First-principles data

Compound, Symmetry, Method, Result
PtMnLi4O6, #5, r2SCAN+U, mean local plus induced spin moment per Mn atom 3 μ_B
KPbMoF6, P-31c, r2SCAN+U, mean local plus induced spin moment per Mo atom 3 μ_B